DFT results

When a Fd-3m YRh2(100)/Fm-3m Al(100) junction is calculated with r2SCAN+rVV10, the work of interfacial separation is 4.07 J m-2, the shortest distance across the interface is 2.37 angstrom and the Φ(YRh2) − Φ(Al) is 0.0475 eV. When Pm-3m Sr3SnO(110) on Immm Nb3B4(011), fit 3 is calculated with r2SCAN+rVV10, the work of interfacial separation is 1.71 J m-2, the shortest distance across the interface is 2.39 angstrom and the Φ(Sr3SnO) − Φ(Nb3B4) is -3.60 eV. We ran r2SCAN+rVV10 on a F-43m ScPdSb(100)/P4/nmm PrOI(001) junction and found that its work of interfacial separation is 0.340 J m-2, its shortest distance across the interface is 3.03 angstrom and its interface dipole (ID) is 0.656 eV. When P63/mmc Ti2InN(0001) on P41212 TeO2(100) is calculated with r2SCAN+rVV10 (remark: this method failed a lab check: work of separation), the work of interfacial separation is 6.19 J m-2. We ran r2SCAN+rVV10 on a P6_3/mmc Ti2AlC(0001)/F-43m SiC(110) junction, lattice match 3 (remark: this method failed a lab check: work of separation) and found that its work of interfacial separation is 4.50 J m-2. When Ta2C(01−12) covered by CuAu(101) is calculated with r2SCAN+rVV10, the work of separation (WoS) is 3.40 J m-2, the W_ad (capped at 2γ_metal) is 2.81 J m-2, the equilibrium contact angle is 0 degrees and the equilibrium interfacial distance d_0 is 1.81 angstrom. When a Pm-3m LaPd3(110)/Pm-3n Mo3Ge(110) junction is calculated with r2SCAN+rVV10, the work of interfacial separation is 4.27 J m-2, the shortest distance across the interface is 2.59 angstrom and the Φ(LaPd3) − Φ(Mo3Ge) is 0.31 eV. When a P6_3/mmc Co(0001)/P-3m1 MgBr2(0001) junction is calculated with r2SCAN+rVV10 (remark: this method failed a lab check: work of separation), the work of interfacial separation is 0.308 J m-2. We ran r2SCAN+rVV10 on a Pnnm NiSb2(101)/Pa-3 PdSb2(100) junction and found that its work of interfacial separation is 1.63 J m-2, its shortest distance across the interface is 2.54 angstrom and its Φ(NiSb2) − Φ(PdSb2) is 0.0125 eV. When a C2/c BiO2(100)/Cmc2_1 Rb2S3(010) junction is calculated with r2SCAN+rVV10, the work of interfacial separation is 0.84 J m-2, the shortest distance across the interface is 2.65 angstrom and the interface dipole (ID) is 1.26 eV. When Fm-3m Pt(110) on P42/nmc Nb4O5(100) is calculated with r2SCAN+rVV10, the work of interfacial separation is 5.22 J m-2, the shortest distance across the interface is 2.53 angstrom and the Φ(Pt) − Φ(Nb4O5) is 1.25 eV. When a Pm-3m LaCd(110)/P6_3/mmc K3Sb(10-10) junction is calculated with r2SCAN+rVV10 (remark: this method failed a lab check: work of separation), the work of interfacial separation is 0.64 J m-2. When Pn-3m Cu2O(111) on R-3m CuInO2(01-12) is calculated with r2SCAN+rVV10, the work of interfacial separation is 1.20 J m-2, the shortest distance across the interface is 1.93 angstrom and the interface dipole (ID) is 0.491 eV. When a P6/mmm YSi2(11-20)/Pnnm Bi2O2S(021) junction is calculated with r2SCAN+rVV10 (remark: this method failed a lab check: work of separation), the work of interfacial separation is 0.925 J m-2. We ran r2SCAN+rVV10 on an I4/mmm In(101)/Fd-3m ZnCr2O4(111) junction (remark: this method failed a lab check: work of separation) and found that its work of interfacial separation is 1.38 J m-2. When P63/mmc Ru(0001) on Fm-3m Rh(111) is calculated with r2SCAN+rVV10, the work of interfacial separation is 5.87 J m-2, the shortest distance across the interface is 2.65 angstrom and the Φ(Ru) − Φ(Rh) is -0.0793 eV.